Calculated properties

r²SCAN+rVV10 run on tetragonal Cs2SrH4 (I4/mmm, tetragonal) finished: unit cell volume (Z = 2) = 357.4 Å³
r2SCAN run on trigonal CaYPt2Ga2 (P-3m1, trigonal) finished: unit cell volume = 123.7 Å³, number of atoms in the cell = 6
PBE run on hexagonal La2Rh9B6 (P6/mmm, hexagonal) finished: unit cell volume = 239.2 Å³, number of atoms in the cell = 17, volume per atom = 14.07 Å³
r²SCAN+D4 run on monoclinic ZrSeCl3 (P2/c, monoclinic) finished: unit cell volume (20 atoms) = 556.0 Å³
r²SCAN+rVV10 run on TaIBr3 (Immm) finished: unit cell volume = 618.4 Å³, number of atoms in the cell = 20
r2SCAN run on monoclinic Sr2La2MgO4(O2)2 (C2/c, monoclinic) finished: unit cell volume = 736.8 Å³, number of formula units Z = 4, volume per atom = 14.17 Å³
MACE-MPA-0 (machine-learned potential) run on tetragonal NaCsSe (P4/nmm, tetragonal) finished: unit cell volume (6 atoms) = 251.5 Å³
optB88-vdW run on rhombohedral CsAcTe2 (R-3m, rhombohedral) finished: unit cell volume (hexagonal axes, Z = 3) = 549.0 Å³